Simulation summary

Ta2BeNb3 (space group R-3m); PBEsol; elastic constant C33 258.8 GPa; elastic constant C44 45.75 GPa; Poisson's ratio (Hill average) 0.366; longitudinal speed of sound in a polycrystal 4.813 km/s; transverse speed of sound in a polycrystal 2.213 km/s; elastic Debye temperature 291.6 K
Cs2TlPaBr8 (space group P2/m); r2SCAN+rVV10; mean Bader charge (Cs) 0.86 e; mean Bader charge (Tl) 0.72 e; mean Bader charge (Pa) 2.43 e; mean Bader charge (Br) -0.61 e
ZrAgZn (space group P-6m2); LDA (VWN); mean Fermi velocity 4.020 10⁵ m/s
Ag8Sn3 (space group C2/m); r2SCAN; reflectance (450 nm) 65 %; reflectance (550 nm) 70 %; reflectance (633 nm) 73 %; reflectance (650 nm) 73 %
Ge(SO3)2 (space group P21/c), arsenic substitutional on germanium, at the defect's most favorable μ limit; r2SCAN with HSE06 band edges; formation energy with Fermi level in mid gap 1.54 eV
LaNiRhAsP (space group P4/nmm); r2SCAN; bulk modulus 135 GPa
Ag2Au9Sb (space group P4/mmm); r2SCAN; absorption of a small sphere in water (400 to 700 nm) 23 μm²/μm³; absorption of a small sphere in water (700 to 1350 nm) 2.6 μm²/μm³
Ba2ScAgO4 (space group P4/mmm); PBEsol; mean electron mass 1.66 electron masses
Ni3Pt2 (space group P-1); r2SCAN (remark: metallic, and in good metals electrons carry most of the heat); bulk over shear modulus 2.55; longitudinal sound speed 4.76 km/s; transverse sound speed 2.42 km/s; mean sound speed 2.71 km/s; Debye temperature 345 K; minimum lattice thermal conductivity 0.98 W/(m K)
TaP4S5Cl5 (space group P-1); r2SCAN+rVV10; energy of formation -0.78 eV per atom
Sr4Ti3O10 (space group I4/mmm); r2SCAN; strongest infrared line 51 cm-1; strongest infrared line's intensity 10158 km/mol; total infrared intensity 30090 km/mol; highest polar longitudinal frequency 750 cm-1
CaAg2(O2)Br2 (space group C2/m), (001) surface; r2SCAN+rVV10; surface ionization energy 5.47 eV